Calculated properties

We ran DD-RSH-CAM on C₆H₅O₄N₃ in P2₁/c and found that its computed difference between the lowest direct and fundamental band gaps (E_dir − Eg) in DD-RSH-CAM is 0.06 eV.
When defect chalcopyrite HgGa₂Se₄ is calculated with DD-RSH-CAM with spin-orbit coupling, the computed difference between the lowest direct and fundamental band gaps (E_dir − Eg) in DD-RSH-CAM is 0.00 eV.